First-principles data

When Ag₂TaNbO₆ (No. 146) is calculated with PBE, the cell volume V (hexagonal axes) is 375.6 Å³ and the number of atoms in the cell is 30.

We ran PET-OMAD-S (machine-learned potential) on CsGaAsH (No. 156) and found that its cell volume V is 96.02 Å³, its number of formula units Z is 1 and its volume per atom is 24.01 Å³.

We ran PBEsol on aluminum orthotantalate (AlTaO₄) (No. 36) and found that its cell volume V is 284.8 Å³ and its number of atoms in the cell is 24.

When Sb4OSe4Te (Cm) is calculated with PBE+D3(BJ), the cell volume V (Z = 2) is 527.7 Å³.

When AlGa2BN4 (Pm) is calculated with PBE, the cell volume V is 79.26 Å³ and the number of atoms in the cell is 8.

When HfSnSe₂Te₂ (No. 6) is calculated with PBE+D3(BJ), the cell volume V is 171.0 Å³, the number of atoms in the cell is 6 and the volume per atom is 28.50 Å³.

When Al₄C₂SSe (No. 82) is calculated with r²SCAN, the cell volume V is 253.2 Å³ and the number of atoms in the cell is 16.

We ran SevenNet-l3i5 (machine-learned potential) on Li₂TaNbSe₆ (No. 146) and found that its cell volume V (hexagonal axes, 30 atoms) is 678.3 Å³.

When CsCl-type indium monobismuthide is calculated with PBEsol, the cell volume V is 56.47 Å³ and the number of atoms in the cell is 2.

When Li₃LuZr₃Ni₄In₃Bi (No. 8) is calculated with HSE06, the cell volume V is 505.5 Å³ and the number of formula units Z is 2.

We ran r²SCAN on Cr₆C (No. 47) and found that its cell volume V (Z = 1) is 83.44 Å³.

We ran r²SCAN on TiMoGe₄ (No. 22) and found that its cell volume V is 372.1 Å³ and its number of atoms in the cell is 24.

When TiPtAl₂ (No. 11) is calculated with r²SCAN, the cell volume V (8 atoms) is 121.4 Å³.

When Cs₂LiAlF₆ (No. 164) is calculated with r²SCAN, the cell volume V (10 atoms) is 165.1 Å³.

We ran r²SCAN on tetragonal bismuth(III) oxybromide and found that its cell volume V (6 atoms) is 131.6 Å³.

When CuTiGe (No. 139) is calculated with TM, the cell volume V (12 atoms) is 170.9 Å³.